Simulation summary

compound; space group; theory; remark; result; expt.
Mn₂FeSi; F4̄3m; PBEsol; -; "ρ 7.65 g/cm³; signed distance to the hull of all other phases (positive above) -35 meV/atom; DOS at the Fermi level 0.12 per eV per atom"; -
α-FeSi₂; -; r2SCAN; -; "ρ 5.06 g/cm³; signed distance to the hull of all other phases (positive above) 71 meV/atom; cohesive energy 4.88 eV atom⁻¹; DOS at the Fermi level 0.30 per eV per atom"; density 5.05 g/cm³ (ferdisilicite, tetragonal, X-ray density)
MgMn₆Se₅Te₂; R3m; r2SCAN; not the ground state; "ρ 4.290 g/cm³; ⟨dNN⟩ 2.601 angstrom; length of lattice vector a 4.285 angstrom; unit-cell edge length c 73.33 angstrom; ⟨d⟩ from the Mn site to its 4 NNs 2.615 angstrom"; -
CsNi₃In₅; P6/mmm; r2SCAN+rVV10; -; "ρ 6.40 g/cm³; signed distance to the hull of all other phases (positive above) 51 meV/atom; cohesive energy 3.39 eV atom⁻¹; DOS at the Fermi level 0.31 per eV per atom"; -
glassy SiO₂-MgO (molar ratio 66:34); -; r2SCAN+rVV10; a learned potential made the glass; "mass density 2.570 g/cm³; Young's modulus 85.248 GPa; mean coordination of the cations 4.286; mean nearest-neighbour bond distance 1.778 angstrom; energy of formation -2.959 eV atom⁻¹"; -
amorphous La40Ta36Nb24 oxide; -; r2SCAN+rVV10; a learned potential made the glass; "mass density 6.488 g/cm³; Young's modulus 76.173 GPa; mean coordination of the cations 6.396; mean nearest-neighbour bond distance 2.227 angstrom; energy of formation -3.318 eV atom⁻¹"; -
Ca₄MgSn₃; I4/mcm; r2SCAN; -; "ρ 3.93 g/cm³; signed distance to the hull of all other phases (positive above) 13 meV/atom; cohesive energy 3.18 eV atom⁻¹; DOS at the Fermi level 0.84 per eV per atom"; -
Nb4Cu3; I4/mmm; r2SCAN; -; "ρ 8.688 g/cm³; ⟨dNN⟩ 2.683 angstrom; length of lattice vector a 2.760 angstrom; unit-cell edge length c 28.21 angstrom; average distance from the Nb site to its first coordination shell 2.963 angstrom"; -
HoOCl; P4/nmm; r2SCAN+rVV10; -; ρ 7.38 g/cm³; -
glassy Se₅₄Ge₂₇As₁₉; -; r2SCAN+rVV10; a learned potential made the glass; "mass density 4.386 g/cm³; Young's modulus 18.586 GPa; CN_avg 2.703; mean nearest-neighbour bond distance 2.414 angstrom; energy of formation -0.128 eV atom⁻¹"; -
glassy Y₀.₆₉Si₀.₁₈La₀.₁₃O₁.₀₆N₀.₃₅; -; r2SCAN+rVV10; a learned potential made the glass; "mass density 5.006 g/cm³; Young's modulus 100.634 GPa; mean coordination of the cations 5.694; mean nearest-neighbour bond distance 2.260 angstrom; energy of formation -3.116 eV atom⁻¹"; -
glassy Te₄₅Ge₂₄Si₁₆Sb₁₅; -; r2SCAN+rVV10; a learned potential made the glass; mass density 5.11 g/cm³; -
LaAgHf₂N₄; P3̄m1; r2SCAN; -; "ρ 9.33 g/cm³; signed distance to the hull of all other phases (positive above) 210 meV/atom; cohesive energy 6.20 eV atom⁻¹"; -
Rb₃CuO₂; P2₁/c; r2SCAN; -; "ρ 4.12 g/cm³; signed distance to the hull of all other phases (positive above) -77 meV/atom; cohesive energy 3.11 eV atom⁻¹"; -
Sc₃VC₄; Immm; r2SCAN; -; ρ 4.16 g/cm³; -
GaAl₃As₂Bi₂; P3m1; r2SCAN; -; "ρ 5.460 g/cm³; ⟨dNN⟩ 2.545 angstrom; length of lattice vector a 4.240 angstrom; unit-cell edge length c 14.03 angstrom; ⟨d⟩ from the Bi site to its 4 NNs 2.688 angstrom"; -
Ba₂Rh; P3̄m1; r2SCAN; -; "ρ 4.765 g/cm³; ⟨dNN⟩ 3.055 angstrom; length of lattice vector a 4.504 angstrom; unit-cell edge length c 7.491 angstrom; ⟨d⟩ from the Rh site to its 6 NNs 3.055 angstrom"; -
NiSiO3; C2/c; r2SCAN+U; -; "ρ 4.17 g/cm³; signed distance to the hull of all other phases (positive above) 22 meV/atom"; -
K₄(SeS)(CO₃); P3m1; r2SCAN; -; "ρ 2.32 g/cm³; signed distance to the hull of all other phases (positive above) 25 meV/atom; cohesive energy 4.07 eV atom⁻¹"; -
glassy Se₄₄As₂₉Te₂₇; -; r2SCAN+rVV10; a learned potential made the glass; "mass density 4.822 g/cm³; Young's modulus 15.816 GPa; CN_avg 2.323; mean nearest-neighbour bond distance 2.523 angstrom; energy of formation 0.022 eV atom⁻¹"; -
NdAlBi₂; C222₁; r2SCAN+rVV10; -; "ρ 8.54 g/cm³; signed distance to the hull of all other phases (positive above) 41 meV/atom; DOS at the Fermi level 0.23 per eV per atom"; -
NdGa₃(BO₃)₄; R3; r2SCAN+rVV10; -; ρ 5.03 g/cm³; -
Cu₄Ti₃O₈; R3̄m; r2SCAN; -; "ρ 4.96 g/cm³; cohesive energy 5.58 eV atom⁻¹"; -
NbCu; P4/nmm; r2SCAN+rVV10; -; "ρ 8.64 g/cm³; signed distance to the hull of all other phases (positive above) 180 meV/atom; cohesive energy 5.29 eV atom⁻¹; DOS at the Fermi level 1.01 per eV per atom"; -